Calculated properties

DFT (LDA) gives Fe4NiGa2 [R-3m] (+1.5% biaxial strain in the (0001) plane) a density of states within about 0.2 eV of the Fermi level of 0.488 states/eV per atom, a spin polarisation near the Fermi level of 12.01 % and a largest spin moment on one atom of 2.142 μB.